DFT results

formula & symmetry & case & functional & remark & result & measured \\
\hline
Cd$_{6}$S$_{2}$Se$_{3}$Te & Cm, No. 8 & As-for-Se substitution (site 2 of 3), on 1 of 9 sublattice sites & PBEsol & doubtful & total magnetic moment per cell 0.207 μB; largest on-site spin moment 0.022 μB & - \\
Sc$_{6}$FeBi$_{2}$ & P$\bar{6}$2m, No. 189 & - & r2SCAN & - & bare Drude plasma energy 1.71 eV; minimum unscreened plasma energy over polarizations 1.66 eV; lowest volume plasmon energy E$_{p}$ 14.52 eV; solar absorptance of an opaque sample 51 %; fraction of daylight transmitted by a 10-nm-thick film 33 %; spectral width of the hyperbolic regime 0.00 eV & - \\
V$_{3}$Cu & Cmmm, No. 65 & - & r2SCAN & - & NN Cu–Cu separation 2.48 Å; NN V–V separation 2.48 Å & - \\
V$_{12}$PtSi$_{3}$ & Pmmm, No. 47 & - & r2SCAN & - & electronic density of states N(E$_{F}$) with SO coupling 0.96 per eV per atom; E$_{coh}$ (SOC) 5.18 eV per atom & - \\
BaCaMg & P4/nmm, No. 129 & - & r2SCAN & - & mean net atomic charge of Ba from Bader analysis 0.97 e; mean net atomic charge of Ca from Bader analysis 0.95 e; mean net atomic charge of Mg from Bader analysis -1.92 e & - \\
Ba$_{2}$PrSbO$_{6}$ & Fm$\bar{3}$m, No. 225 & - & r2SCAN shifted to the HSE06 gap & - & direct absorption onset at α = 10 μm⁻¹ 6.54 eV; direct contribution to the absorption coefficient at 589 nm 0.00 per μm; ideal solar conversion efficiency of a 0.5 micron thick PV cell without phonon-assisted absorption 0.0 % & - \\
C$_{9}$H$_{9}$N$_{3}$O$_{6}$RbS$_{2}$V & P$\bar{1}$, No. 2 & - & r2SCAN + spin-orbit coupling & - & SOC-induced valence-band spin splitting 0.00 meV; valence-band spin-splitting strength α$_{v}$ 0.00 eV Å; spin-orbit-induced spin splitting in the conduction band 0.00 meV; spin-splitting strength α in the conduction band 0.00 eV Å & - \\
HfCo$_{6}$P$_{4}$ & P$\bar{6}$m2, No. 187 & - & r2SCAN & - & G-modulus 107 GPa; tensile modulus 277 GPa; Poisson coefficient 0.30; crystal density 8.73 g/cm^3; hydrostatic bulk modulus 227 GPa; A^U 0.11 & - \\
ThCoSn & P4/nmm, No. 129 & - & r2SCAN & - & volume 23 Å^3/atom & - \\
MnZn$_{2}$WO$_{6}$ & P1, No. 1 & all spins aligned parallel & HSE06 & - & magnetic moment per atom 0.5 μ_B/atom & - \\
InTeS & P21/c & (110) surface, ending in Te over 2 S, from the bulk band edges & HSE06 & - & conduction band minimum below the vacuum level 4.8 eV & - \\
SrZnO2 & Pnma & - & r2SCAN & - & r2SCAN phonon thermal conductivity in the a direction at 300 K from Boltzmann transport theory 5.28 W/(m K); b-axis κ$_{l}$ at T = 300 K obtained by solving the BTE with the r²SCAN functional 6.47 W/(m K); c-axis lattice thermal conductivity at 300 K from the Boltzmann transport equation with r2SCAN 3.90 W/(m K); mean free path above which phonons carry half of the heat at 300 K (Boltzmann transport, r²SCAN) 24.9 nm; average LTC at 300 K excluding isotope scattering, from r2SCAN Boltzmann transport calculations 5.27 W/(m K); Γ$_{4ph}$/Γ$_{total}$ of heat-carrying phonons at 300 K (r2SCAN, BTE) 5.8 % & - \\
SrCdZn & P4/nmm & - & PBEsol & - & lowest ω$_{opt}$(Γ) (< 0 if imaginary) 71.40 1/cm & - \\
Ni7Zn3 & C2/m & - & r2SCAN + spin-orbit coupling & - & hardness parameter κ 3.01; theoretical limit of the magnetic energy product (BH)_max 14 kJ/m³; spin part of the magnetisation 0.26 T & - \\
Ca$_{2}$PbHgCl$_{8}$ & P2/m, No. 10 & - & r2SCAN+rVV10 & - & centre of gravity of the occupied Cl 3p states with respect to the top of the valence band -1.79 eV & - \\
HfZrO$_{4}$ & Pc, No. 7 & Sr-for-Hf substitution next to a Ga-for-Hf substitution, modeled as an ordered alloy & HSE06 & some electrons of Ga_Hf(-3) may be the host's own; the host may rearrange around Ga_Hf(-3) & complex binding energy for E$_{F}$ at the CBM (> 0 is attractive) -0.51 eV & - \\
Y2SiO5 & P21/c & Al on Si's site, in the growth that favours it most & r2SCAN with HSE06 band edges & further charges may be stable & E$_{f}$(q = 0, E$_{F}$ = E$_{VBM}$) 1.89 eV; E$_{f}$(q = -1, E$_{F}$ = E$_{VBM}$) 3.15 eV & - \\
La$_{2}$PtCuAs$_{2}$O$_{2}$ & P$\bar{4}$m2, No. 115 & - & r2SCAN & - & imaginary dielectric function ε$_{2}$ (interband only) at 3 eV 10; imaginary dielectric function ε$_{2}$ (interband only) at 5 eV 5.3 & - \\
tetragonal BiOCl & P4/nmm & - & r2SCAN & - & calculated energy gap 3.0 eV & band gap = 3.19 eV (indirect) \\
KBaSrO$_{6}$At & F$\bar{4}$3m, No. 216 & - & PET-MAD-S 1.6 (machine-learned potential) & - & volume 17 Å^3/atom & - \\
TeSe2 & P21 & holes & HSE06 + spin-orbit coupling & - & maximum PF/τ at 300 K with a Seebeck coefficient of at least 100 μV/K in magnitude 11 ×10¹⁰ W/(m K² s) & - \\
Y$_{2}$Ag$_{3}$BiSe$_{6}$ & C2/m, No. 12 & - & r2SCAN & - & n-type DOS effective mass 1.0 m₀; effective density of states in the conduction band at 300 K 2.6e+19 per cm³; energy difference between the first and second conduction bands 0.62 eV; hole effective mass m$_{h}$* 0.32 m₀; m$_{dh}$* 1.1 m₀; effective density of states in the valence band at 300 K 3e+19 per cm³ & - \\
Na$_{10}$Mn$_{2}$O$_{9}$ & P$\bar{1}$, No. 2 & - & r2SCAN+U & - & energy above the ground-state hull 76 meV atom⁻¹; crystal density 2.69 g/cm^3 & - \\
wurtzite GaN & P63mc & P on N's site next to interstitial N & HSE06 & P_N–N_i(+5) has rearranged away from the named sites; P_N–N_i(+5) may not be converged; the host may rearrange around P_N–N_i(+5) & complex binding energy for (P$_{\mathrm{N}}$–N$_{\mathrm{i}}$)[+5] formed from P$_{\mathrm{N}}$[+1] + N$_{\mathrm{i}}$[+3] + h⁺ (> 0 is attractive) 3.31 eV & - \\
MgGeN$_{2}$ & Cm, No. 8 & N interstitial & r2SCAN with HSE06 band edges & - & zero-phonon transition energy for electron capture by the q = 0 defect 0.82 eV; lattice relaxation energy for electron capture by the 0 charge state 0.68 eV; mean phonon energy ħω for electron capture at q = 0 93 meV; lower bound on the electron–phonon coupling strength (Huang–Rhys S) for electron capture at defect charge 0 7.3; classical electron capture barrier for charge state 0 0.01 eV & - \\
CuPt-ordered Ga$_{2}$AsP & - & antisite As on the Ga sublattice, under growth conditions most conducive to the defect, on the 3a site at (0, 0, 0) & r2SCAN with HSE06 band edges & - & midgap formation energy 1.86 eV & - \\
FeSi-type OsSi & P213 & - & BLYP & - & enthalpy of formation -0.2 eV per atom & formation enthalpy = -65.2 kJ/mol (298 K) \\
Hf$_{2}$PdSb$_{3}$ & P$\bar{4}$m2, No. 115 & - & r2SCAN & - & spectral width of the hyperbolic regime 0.02 eV; avg. Im ε$_{inter}$ for λ from 800 to 2500 nm 27 & - \\
ZrNb$_{6}$(4$\bar{3}$$\bar{1}$1) surface & R$\bar{3}$, No. 148 & - & r2SCAN & - & electron work function 3.8 eV & - \\
CoCO$_{3}$ & Cmcm, No. 63 & - & r2SCAN+U & - & n-type DOS effective mass 18 m₀; effective density of states in the conduction band at 300 K 1.9e+21 per cm³; energy offset of the next same-spin conduction band 0.43 eV; hole effective mass m$_{h}$* 8.3 m₀; m$_{dh}$* 15 m₀; effective density of states in the valence band at 300 K 1.5e+21 per cm³ & - \\
LiMg2In3 & Cmmm & - & r2SCAN & - & average QTAIM atomic volume of Li 4.1 Å3; average QTAIM atomic volume of Mg 8.1 Å3; average QTAIM atomic volume of In 37.0 Å3 & - \\
Co$_{13}$Ir$_{2}$ & P$\bar{1}$, No. 2 & - & r2SCAN & - & density of electronic states at ε$_{F}$ 0.71 per eV per atom & - \\